Computed values

1. VAgRb₂Te₄ in Fddd, no. 70: r2SCAN+rVV10 unit-cell volume 2305 Å³, number of formula units Z 8
2. NiPtRhRu in Pmmm, no. 47: SevenNet-0 (machine-learned potential) unit-cell volume (4 atoms) 54.72 Å³
3. WZr₃Ta₄ in P4/mmm, no. 123: PET-OMAD-S (machine-learned potential) unit-cell volume (8 atoms) 150.6 Å³
4. NbTa₂C₃ in P-62c, no. 190: PET-OMat-S (machine-learned potential) unit-cell volume (12 atoms) 147.9 Å³
5. NbLiKCl₆ in F-43m, no. 216: GGA-PBEsol unit-cell volume 894.5 Å³, number of atoms in the cell 36
6. Al₇N₅As₂ in R3m, no. 160: r²SCAN unit-cell volume (hexagonal axes) 552.3 Å³, number of formula units Z 3
7. AlInZnS₄ in I-4, no. 82: r²SCAN unit-cell volume 313.3 Å³, number of atoms in the cell 14, volume per atom 22.38 Å³
8. Au₃SF₂ in Immm, no. 71: HSE06+D3(BJ) unit-cell volume (12 atoms) 197.2 Å³
9. GaInAg₂La₄ in R-3m, no. 166: GGA-PBEsol unit-cell volume (hexagonal axes) 650.0 Å³, number of atoms in the cell 24
10. monoclinic Na3YCl6 in P21/c: r2SCAN+rVV10 unit-cell volume 486.2 Å³, number of formula units Z 2, volume per atom 24.31 Å³
11. IrLiNa₂Br₆ in P-3m1, no. 164: r²SCAN unit-cell volume 298.8 Å³, number of atoms in the cell 10
12. NbRhSr₄O₈ in C2/m, no. 12: r²SCAN unit-cell volume 397.1 Å³, number of atoms in the cell 28